Simulation summary

## tetragonal Mg₂Ag₆Ga intermetallic in P4₂/mnm
DFT (r2SCAN) results
mean atomic volume: 17 Å³/atom

## orthorhombic Ba₂YCu₄O₈ (barium yttrium copper oxide) in Cmmm
HSE06+D3 results
calculated band gap: 0.9 eV

## triclinic V₆O₇F₅ in P1
r²SCAN+U shifted to the HSE06 gap results
refractive index n (λ → ∞): 2.53
ε∞: 6.41
index of refraction at 589 nm: 3.11
birefringence Δn at long wavelengths: 0.210
birefringence (λ = 589 nm): 0.466
absorption threshold for vertical transitions at α = 1 μm⁻¹: 1.68 eV

## monoclinic Ca₃CdZnAs₂S₂ in P2₁/m
r²SCAN+rVV10 results
formation energy from the elements: -1.5 eV per atom